{"formula": "monoclinic PbTiO3 (lead titanate)", "sg": "C2/c", "case": "native Pb interstitial (Pb(i))", "xc": "HSE06", "transition level above valence band (+4/+3) [eV]": 0.53, "transition level below conduction band (+4/+3) [eV]": 3.33, "transition level above valence band (+3/+2) [eV]": 0.64, "transition level below conduction band (+3/+2) [eV]": 3.22, "transition level above valence band (+2/+1) [eV]": 2.39, "transition level below conduction band (+2/+1) [eV]": 1.46}
{"formula": "Na6CdCl8", "sg": "Fm-3m", "case": "S on Cl's site, site 24e at 0.24 0 0", "xc": "DD-RSH-CAM", "remark": "further charges may be stable", "transition level above valence band (0/-1) [eV]": 4.08, "transition level below conduction band (0/-1) [eV]": 4.02}
{"formula": "ilmenite-type zinc metagermanate", "sg": "R-3", "case": "native Zn interstitial (Zn(i))", "xc": "HSE06", "remark": "further charges may be stable", "transition level above valence band (+2/+1) [eV]": 4.35, "transition level below conduction band (+2/+1) [eV]": 0.07, "transition level above valence band (+1/0) [eV]": 4.40, "transition level below conduction band (+1/0) [eV]": 0.02}
{"formula": "triclinic In2SeTe3Zn", "sg": "P1", "case": "Te vacancy (VTe), on the 1a site, fractional coordinates 0.64, 0.14, 0.26", "xc": "r2SCAN+rVV10 with HSE06 band edges", "transition level above valence band (+2/0) [eV]": 0.19, "transition level below conduction band (+2/0) [eV]": 1.45, "transition level above valence band (0/-2) [eV]": 1.42, "transition level below conduction band (0/-2) [eV]": 0.22}
{"formula": "monoclinic Bi14O36Se5", "sg": "C2", "case": "O vacancy (VO), Wyck. 4c, x/a = 0.23, y/b = 0.22, z/c = 0.31", "xc": "HSE06", "remark": "further charges may be stable", "transition level above valence band (+2/0) [eV]": 2.71, "transition level below conduction band (+2/0) [eV]": 1.15}
{"formula": "monoclinic O8Sr2Zr3", "sg": "C2/m", "case": "Al substitutional on Zr (AlZr), on the 2a site, fractional coordinates 0, 0, 0", "xc": "r2SCAN with HSE06 band edges", "remark": "further charges may be stable", "transition level above valence band (+1/0) [eV]": 1.25, "transition level below conduction band (+1/0) [eV]": 4.26, "transition level above valence band (0/-1) [eV]": 1.41, "transition level below conduction band (0/-1) [eV]": 4.09}
{"formula": "monoclinic BaO8P2Pd", "sg": "C2/m", "case": "H interstitial (H(i))", "xc": "DD-RSH-CAM", "remark": "further charges may be stable", "transition level above valence band (+1/0) [eV]": 2.49, "transition level below conduction band (+1/0) [eV]": 1.87}
{"formula": "monoclinic InGaZnO4 (IGZO)", "sg": "P2/m", "case": "F interstitial (F(i)), ordered mixed crystal", "xc": "PBE0", "remark": "F_i(+1) can rearrange into a lower defect; F_i can rearrange into a lower defect", "transition level above valence band (+2/+1) [eV]": 0.41, "transition level above valence band (+1/0) [eV]": 0.80}